DFT results

## La<sub>12</sub>Rh<sub>2</sub>Ir<sub>5</sub> (C2/m)
r2SCAN results
field gradient Vzz (Rh): -5.89 ×10²¹ V/m²
field gradient's asymmetry (Rh): 0.77

## HoMn<sub>4</sub>Al<sub>8</sub> (I4/mmm)
r2SCAN results
field gradient Vzz (Mn): -3.11 ×10²¹ V/m²
field gradient's asymmetry (Mn): 0.42
quadrupole coupling size (Mn): 24.8 MHz
highest NQR line (Mn): 7.21 MHz

## CuZrNS (R-3m)
r2SCAN results
field gradient Vzz (Cu): 1.74 ×10²¹ V/m²
field gradient's asymmetry (Cu): 0.00
quadrupole coupling size (Cu): 9.26 MHz
highest NQR line (Cu): 4.63 MHz
field gradient Vzz (Zr): 3.70 ×10²¹ V/m²
field gradient's asymmetry (Zr): 0.00

## La<sub>5</sub>CoGa<sub>2</sub> (Pbam)
r2SCAN results
field gradient Vzz (Co): 13.7 ×10²¹ V/m²
field gradient's asymmetry (Co): 0.11
quadrupole coupling size (Co): 139 MHz
highest NQR line (Co): 29.8 MHz
field gradient Vzz (Ga): -2.20 ×10²¹ V/m²
field gradient's asymmetry (Ga): 0.69

## Ni<sub>2</sub>CuZn (P4/mmm)
r2SCAN results
field gradient Vzz (Ni): -0.91 ×10²¹ V/m²
field gradient's asymmetry (Ni): 0.79
quadrupole coupling size (Ni): 3.58 MHz
highest NQR line (Ni): 1.97 MHz
field gradient Vzz (Cu): -0.71 ×10²¹ V/m²
field gradient's asymmetry (Cu): 0.00

## La2CoIr3As4 (P-4m2)
r2SCAN results
field gradient Vzz (La): -1.47 ×10²¹ V/m²
field gradient's asymmetry (La): 0.57
quadrupole coupling size (La): 7.31 MHz
highest NQR line (La): 1.51 MHz
field gradient Vzz (Co): -3.34 ×10²¹ V/m²
field gradient's asymmetry (Co): 0.00

## BaMg<sub>2</sub>Ni (Cmcm)
r2SCAN results
field gradient Vzz (Ba): 6.10 ×10²¹ V/m²
field gradient's asymmetry (Ba): 0.68
quadrupole coupling size (Ba): 34.8 MHz
highest NQR line (Ba): 18.7 MHz
field gradient Vzz (Mg): 1.47 ×10²¹ V/m²
field gradient's asymmetry (Mg): 0.44

## Cu<sub>2</sub>NiF<sub>9</sub> (C2)
r2SCAN+U results
field gradient Vzz (Cu): 0.81 ×10²¹ V/m²
field gradient's asymmetry (Cu): 0.13
quadrupole coupling size (Cu): 4.32 MHz
highest NQR line (Cu): 2.17 MHz
field gradient Vzz (Ni): -15.6 ×10²¹ V/m²
field gradient's asymmetry (Ni): 0.18

## BaCa4Cu2N4 (P4/ncc)
r2SCAN results
field gradient Vzz (Ba): 26.9 ×10²¹ V/m²
field gradient's asymmetry (Ba): 0.00
quadrupole coupling size (Ba): 154 MHz
highest NQR line (Ba): 76.9 MHz
field gradient Vzz (Ca): -4.74 ×10²¹ V/m²
field gradient's asymmetry (Ca): 0.35

## SrYPd<sub>2</sub>P<sub>2</sub> (P-3m1)
r2SCAN results
field gradient Vzz (P): -3.67 ×10²¹ V/m²
field gradient's asymmetry (P): 0.00

## Hf2CP (P63/mmc)
r2SCAN results
field gradient Vzz (Hf): -4.71 ×10²¹ V/m²
field gradient's asymmetry (Hf): 0.00
quadrupole coupling size (Hf): 384 MHz
highest NQR line (Hf): 82.2 MHz
field gradient Vzz (C): 0.25 ×10²¹ V/m²
field gradient's asymmetry (C): 0.00

## Ca2Pd3AgGe4 (P-4m2)
r2SCAN results
field gradient Vzz (Ca): 0.84 ×10²¹ V/m²
field gradient's asymmetry (Ca): 0.29
quadrupole coupling size (Ca): 0.831 MHz
highest NQR line (Ca): 0.177 MHz
field gradient Vzz (Ag): 3.11 ×10²¹ V/m²
field gradient's asymmetry (Ag): 0.00

## Mg<sub>5</sub>NbRh<sub>6</sub> (Cmmm)
r2SCAN results
field gradient Vzz (Nb): -0.81 ×10²¹ V/m²
field gradient's asymmetry (Nb): 0.27
quadrupole coupling size (Nb): 6.25 MHz
highest NQR line (Nb): 1.03 MHz

## KBSe2 (R-3c)
r2SCAN+rVV10 results
field gradient Vzz (K): -0.44 ×10²¹ V/m²
field gradient's asymmetry (K): 0.72
quadrupole coupling size (K): 0.636 MHz
highest NQR line (K): 0.344 MHz
field gradient Vzz (B): 2.20 ×10²¹ V/m²
field gradient's asymmetry (B): 0.36

## KCaMoF<sub>6</sub> (P-31c)
r2SCAN+U results
field gradient Vzz (K): -0.186 ×10²¹ V/m²
field gradient's asymmetry (K): 0.00
quadrupole coupling size (K): 0.271 MHz
highest NQR line (K): 0.135 MHz
field gradient Vzz (Ca): 2.92 ×10²¹ V/m²
field gradient's asymmetry (Ca): 0.00

## Ba6Co6O16F (Cm)
r2SCAN+U results
field gradient Vzz (F): -0.74 ×10²¹ V/m²
field gradient's asymmetry (F): 0.03

## C12H20BPSi (P21)
r2SCAN+rVV10 results
field gradient Vzz (Si): -0.51 ×10²¹ V/m²
field gradient's asymmetry (Si): 0.44
field gradient Vzz (B): 1.06 ×10²¹ V/m²
field gradient's asymmetry (B): 0.11
quadrupole coupling size (B): 1.04 MHz
highest NQR line (B): 0.522 MHz

## FrBH<sub>4</sub> (F-43m)
r2SCAN results
field gradient Vzz (Fr): 0.00 ×10²¹ V/m²
field gradient Vzz (B): 0.00 ×10²¹ V/m²
field gradient Vzz (H): 1.79 ×10²¹ V/m²
field gradient's asymmetry (H): 0.00
quadrupole coupling size (H): 0.124 MHz
highest NQR line (H): 0.093 MHz

## FeNi<sub>2</sub>Rh<sub>3</sub> (Cmmm)
r2SCAN results
field gradient Vzz (Fe): -2.45 ×10²¹ V/m²
field gradient's asymmetry (Fe): 0.03

## Fe<sub>2</sub>Ni<sub>5</sub>Ir<sub>2</sub> (C2/m)
r2SCAN results
field gradient Vzz (Fe): 2.03 ×10²¹ V/m²

## Co2FePdSe6 (R3)
r2SCAN results
field gradient Vzz (Fe): 6.99 ×10²¹ V/m²
field gradient's asymmetry (Fe): 0.00

## Gd<sub>2</sub>YIrAu<sub>2</sub>In<sub>3</sub> (Amm2)
r2SCAN results
field gradient Vzz (Gd): 2.53 ×10²¹ V/m²
quadrupole coupling size (Gd): 77.8 MHz
highest NQR line (Gd): 44.2 MHz
field gradient Vzz (Y): 1.20 ×10²¹ V/m²
field gradient's asymmetry (Y): 0.45

## YHf2Ga4 (I4/mmm)
r2SCAN results
field gradient Vzz (Y): 9.33 ×10²¹ V/m²
field gradient's asymmetry (Y): 0.00
field gradient Vzz (Hf): -15.0 ×10²¹ V/m²
field gradient's asymmetry (Hf): 0.00
quadrupole coupling size (Hf): 1219 MHz
highest NQR line (Hf): 261 MHz

## (NH<sub>4</sub>)<sub>2</sub>PO<sub>3</sub>F (Pna2<sub>1</sub>)
r2SCAN+rVV10 results
field gradient Vzz (P): 8.41 ×10²¹ V/m²
field gradient's asymmetry (P): 0.26
field gradient Vzz (F): 16.1 ×10²¹ V/m²
field gradient's asymmetry (F): 0.02

## ScAuGa (Pnma)
r2SCAN results
field gradient Vzz (Sc): -0.55 ×10²¹ V/m²
field gradient's asymmetry (Sc): 0.39
quadrupole coupling size (Sc): 2.94 MHz
highest NQR line (Sc): 0.620 MHz
field gradient Vzz (Ga): 8.24 ×10²¹ V/m²
field gradient's asymmetry (Ga): 0.06

## Eu4MgTi3O12 (P-1)
r2SCAN results
field gradient Vzz (Mg): 0.28 ×10²¹ V/m²
field gradient's asymmetry (Mg): 0.77
quadrupole coupling size (Mg): 1.37 MHz
highest NQR line (Mg): 0.375 MHz

## CsRbPdF4 (Pmmm)
r2SCAN results
field gradient Vzz (Cs): 5.21 ×10²¹ V/m²
field gradient's asymmetry (Cs): 0.68
quadrupole coupling size (Cs): 0.432 MHz
highest NQR line (Cs): 0.088 MHz
field gradient Vzz (Rb): 2.62 ×10²¹ V/m²
field gradient's asymmetry (Rb): 0.89

## Fr<sub>2</sub>RbCoF<sub>6</sub> (Immm)
r2SCAN+U results
field gradient Vzz (Fr): -1.96 ×10²¹ V/m²
field gradient's asymmetry (Fr): 0.80
field gradient Vzz (Rb): -0.58 ×10²¹ V/m²
field gradient's asymmetry (Rb): 0.74
quadrupole coupling size (Rb): 1.86 MHz
highest NQR line (Rb): 1.01 MHz

## Sr<sub>2</sub>Au<sub>5</sub>Sn<sub>3</sub> (Ibam)
r2SCAN results
field gradient Vzz (Sr): -1.45 ×10²¹ V/m²
field gradient's asymmetry (Sr): 0.92
quadrupole coupling size (Sr): 10.7 MHz
highest NQR line (Sr): 1.66 MHz

## CaNi<sub>2</sub>Cu<sub>3</sub> (P6/mmm)
r2SCAN results
field gradient Vzz (Ca): 3.05 ×10²¹ V/m²
field gradient's asymmetry (Ca): 0.00
quadrupole coupling size (Ca): 3.01 MHz
highest NQR line (Ca): 0.645 MHz
field gradient Vzz (Ni): -0.99 ×10²¹ V/m²
field gradient's asymmetry (Ni): 0.00

## Rb3AlAs2 (Ibam)
r2SCAN+rVV10 results
field gradient Vzz (Al): -0.23 ×10²¹ V/m²
field gradient's asymmetry (Al): 0.85
quadrupole coupling size (Al): 0.803 MHz
highest NQR line (Al): 0.217 MHz
field gradient Vzz (As): -9.94 ×10²¹ V/m²
field gradient's asymmetry (As): 0.08

## Hf<sub>4</sub>C<sub>2</sub>BiSe (P-6m2)
r2SCAN results
field gradient Vzz (Se): 8.87 ×10²¹ V/m²
field gradient's asymmetry (Se): 0.00